First-principles data

Rb(HNO₃)₃(NO₃) (P6₃)
functional: r²SCAN+rVV10
total spin moment per formula unit: 0.00 μB

ThOS (P4/nmm)
functional: HSE06 hybrid DFT
total spin moment per formula unit: 0.00 μB

SrBeF₄ (I4₁/a)
functional: r²SCAN0
total spin moment per formula unit: 0.00 μB

La₃Ir₂ (R3̄)
functional: r2SCAN meta-GGA
total spin moment per formula unit: 0.00 μB

TaNb₅C₄ (C2/m)
functional: r²SCAN+rVV10
total spin moment per formula unit: 0.00 μB

LaIrSbO (P4/nmm)
functional: r2SCAN meta-GGA
total spin moment per formula unit: 0.00 μB

MgPd₄In₃ (Im3̄m)
functional: r2SCAN meta-GGA
total spin moment per formula unit: 0.00 μB

Er3WN3 (P4/nmm)
functional: r2SCAN meta-GGA
remark: 4f moments left out
total spin moment per formula unit: 0.00 μB

Hf₂Co₄AgAu (I4/mmm)
functional: MS-B86bl
remark: another spin order may be lower
total spin moment per formula unit: 1.83 μB

NbWC2 (Pmm2)
functional: r2SCAN meta-GGA
remark: the magnetic order is undecided
total spin moment per formula unit: 0.30 μB

Mo₂Re₂S₃Te₅ (P3m1)
functional: DFT-LDA
total spin moment per formula unit: 0.00 μB

Au₂Mn₂AsSb (P4mm)
functional: DFT (PBEsol)
total spin moment per formula unit: 0.32 μB

C3S2Cl4 (Cmcm)
functional: r²SCAN+rVV10
total spin moment per formula unit: 0.00 μB

K₃I₂Br (P3̄m1)
functional: r2SCAN meta-GGA
total spin moment per formula unit: 0.00 μB

MnIrPtAl (F-43m)
functional: WC
remark: another spin order may be lower
total spin moment per formula unit: 4.45 μB

MgAl₂S₄ (Pna2₁)
functional: r²SCANh
total spin moment per formula unit: 0.00 μB

Ba3Gd2O5(O2) (C2/m)
functional: r2SCAN meta-GGA
total spin moment per formula unit: 0.00 μB

Na₄Mg₃CdZn₄Al₄S₁₆ (I4̄)
functional: r2SCAN meta-GGA
total spin moment per formula unit: 0.00 μB

Mn₃B (Pnma)
functional: BEEF-vdW
remark: other calculations of this phase find no net moment
total spin moment per formula unit: 7.99 μB

Mg₂TiO₄ (Cmmm)
functional: r²SCAN+U
total spin moment per formula unit: 0.00 μB

Cu3Au-type VPt₃
functional: DFT (PBE)
total spin moment per formula unit: 1.23 μB

orthorhombic MgGeN2 (Pna21)
functional: r²SCAN+rVV10
total spin moment per formula unit: 0.00 μB

Rb3Ta3O6(BO3)2 (P-62m)
functional: r2SCAN meta-GGA
total spin moment per formula unit: 0.00 μB

Cs₂MgSnSe₂S₂ (P2₁2₁2)
functional: DFT (PBEsol)
total spin moment per formula unit: 0.00 μB

InPuVCl₆ (P3̄1c)
functional: r²SCAN+U+rVV10
total spin moment per formula unit: 0.00 μB

GaPSe₂S₂ (C2)
functional: r²SCAN+rVV10
total spin moment per formula unit: 0.00 μB

Ni₅ZnGe₂ (Pmm2)
functional: r2SCAN meta-GGA
total spin moment per formula unit: 0.00 μB

Sm6MoO12 (R-3)
functional: r2SCAN meta-GGA
remark: 4f moments left out
total spin moment per formula unit: 0.00 μB

TiPd5Hg2 (Immm)
functional: r2SCAN meta-GGA
remark: the magnetic order is undecided
total spin moment per formula unit: 0.37 μB

Li₂CePt₂As₂ (R3̄m)
functional: r2SCAN meta-GGA
total spin moment per formula unit: 0.87 μB

Co3Au3Sn2 (Amm2)
functional: r²SCAN+rVV10
remark: another spin order may be lower
total spin moment per formula unit: 5.15 μB

Y₂Zn₂Te (R3̄m)
functional: r2SCAN meta-GGA
total spin moment per formula unit: 0.00 μB